TaVO₅ (No. 107); PBEsol; volume of the unit cell 236.8 Å³; number of formula units Z 2